Compound & Space group & Case & Functional & Remark & Result \\
\hline
AcSF & P4/nmm, no. 129 & Ce at the Ac position (Ce_{Ac}), at the defect's most favorable μ limit & r2SCAN with HSE06 band edges & - & formation energy (EF = Eg/2) 0.13 eV \\
Y5Ru4Ag & P4/mmm, no. 123 & - & DFT-r2SCAN & - & ρλ product along the least favorable axis 14.4 ×10⁻¹⁶ Ω m² \\
PdInGa3 & P21/m, no. 11 & - & DFT-r2SCAN & - & mean Bader effective charge QB of Pd -0.87 e; mean Bader effective charge QB of In 0.30 e; mean Bader effective charge QB of Ga 0.19 e \\
CaSn2S4 & Ama2 & - & r2SCAN+rVV10 & - & theoretical smallest same-k valence-to-conduction gap with SOC 1.87 eV \\
WPdPt6 & P4/mmm, no. 123 & - & DFT-r2SCAN & - & interband ε2 at 3 eV 18; interband ε2 at 5 eV 6.1 \\
Zn2SeS & P-4m2 & at 300 K & DFT-r2SCAN & - & lattice contribution to the thermal conductivity parallel to a 20 W/m·K; lattice thermal conductivity κl in the b direction 20 W/m·K; c-axis lattice thermal conductivity 18 W/m·K \\
Ta4Ir5P5 & I-4 & at 6 GPa & DFT-HSE06 & - & relative volume change -2.812 % \\
Ca8Mg2Cu & C2/m & - & DFT-r2SCAN & - & second-order elastic constant C44 8.2 GPa; second-order elastic constant C55 8.6 GPa; second-order elastic constant C66 11.6 GPa; second-order elastic constant C15 -1.2 GPa; second-order elastic constant C25 4.6 GPa; second-order elastic constant C35 -3.4 GPa \\
Zr2Nb3W & R-3m & - & DFT-r2SCAN & - & magnitude of the Nb quadrupole coupling constant 33.3 MHz; highest Nb NQR frequency 5.28 MHz; zz component of the W electric-field-gradient tensor in its principal axis system 15.6 ×10²¹ V/m²; EFG asymmetry (W) 0.00 \\
CdZn2S3 & Cc & Cd vacancy & r2SCAN with HSE06 band edges & - & no. of unpaired e⁻ (charge +2) 0.00; no. of unpaired e⁻ (charge 0) 0.00; no. of unpaired e⁻ (charge -1) 1; no. of unpaired e⁻ (charge -2) 0.00 \\
Zr2Pd2Bi & P4/mbm & - & DFT-r2SCAN & - & theoretical Eg^SOC 0.00 eV \\
V4Mo2Cr3 & P-3m1, no. 164 & - & DFT-r2SCAN & - & plasma frequency 4.33 eV; RMS Fermi velocity 3.54 ×10⁵ m/s; ρλ 10.4 ×10⁻¹⁶ Ω m²; lowest free-carrier plasma energy 4.13 eV; largest intraband plasma frequency 4.42 eV; ρλ product along the best axis 9.55 ×10⁻¹⁶ Ω m² \\
La6AuGa & I4/mmm, no. 139 & - & DFT-r2SCAN & - & interband ε2 at 3 eV 8.5; interband ε2 at 5 eV 5.0 \\
MgGaSb & Pnma, no. 62 & - & DFT-r2SCAN & - & Ga 4s partial density of states at the Fermi level per eV per Ga atom 0.024; Ga 4p partial density of states at the Fermi level per eV per Ga atom 0.092; Sb 5s partial density of states at the Fermi level per eV per Sb atom 0.027; Sb 5p partial density of states at the Fermi level per eV per Sb atom 0.040 \\
Cu3Ag & C2/c & - & DFT-r2SCAN & - & Cu 3d orbital occupancy per atom 9.8; band center ε_3d − EF of occupied Cu states -2.78 eV; Ag 4d orbital occupancy per atom 9.8; band center ε_4d − EF of occupied Ag states -5.39 eV \\
Ti2Pd2Pt & Cmcm, no. 63 & - & DFT-r2SCAN & - & ρλ product along the least favorable axis 29.7 ×10⁻¹⁶ Ω m² \\
Ti4ZnAlC2 & P-6m2 & - & DFT-r2SCAN & - & Ti 3d orbital occupancy per atom 2.8; band center ε_3d − EF of occupied Ti states -2.10 eV; Zn 3d orbital occupancy per atom 10; band center ε_3d − EF of occupied Zn states -6.79 eV; Al 3p orbital occupancy per atom 2.4; band center ε_3p − EF of occupied Al states -2.47 eV \\
MnCo3Fe2Ni2 & P-4m2, no. 115 & - & DFT-r2SCAN & not the ground state & DOS within ~0.2 eV of EF 0.706 states/eV per atom; spin polarisation of the electronic states near the Fermi level -58.64 %; maximum spin magnetic moment on a single atom 3.606 μB \\
Hf5Co4Pd & P4/mmm & - & DFT (LDA) & doubtful: it includes the strain energy of another functional's geometry & formation energy from the elements -0.43 eV/atom \\
cubic Pd(110) contact to tetragonal WO3(001), coincidence cell 2 & - & - & r2SCAN+rVV10 with HSE06 band edges & this method failed a lab check: a barrier's change between two metals on one substrate & electron injection barrier -0.445 eV; hole injection barrier 2.11 eV \\
MgAl2Te4 & I-42m, no. 121 & - & r2SCAN+rVV10 & - & √⟨u²⟩ per Cartesian component for Mg at 298 K 0.131 angstrom; √⟨u²⟩ per Cartesian component for Al at 298 K 0.117 angstrom; √⟨u²⟩ per Cartesian component for Te at 298 K 0.116 angstrom \\
CaVF4 & I41md & - & r2SCAN+U & - & bulk elastic modulus 86 GPa \\
CaLuAgTe3 & Pnma & - & r2SCAN+rVV10 & - & shear modulus 20 GPa; Young's modulus of elasticity 52 GPa \\
Zr2Au3Ga & Fmmm, no. 69 & - & DFT-r2SCAN & - & second-order elastic constant C44 75.5 GPa; second-order elastic constant C55 37.7 GPa; second-order elastic constant C66 35.8 GPa \\